Calculated properties

| compound | symmetry | functional | result |
|---|---|---|---|
| CaMn2P2 | I4/mmm | r²SCAN | unit cell volume (Z = 2) 182.8 Å³ |
| monoclinic SiC | Cm, monoclinic | PET-MAD-S 1.6 (machine-learned potential) | unit cell volume 126.4 Å³; number of atoms in the cell 12; volume per atom 10.54 Å³ |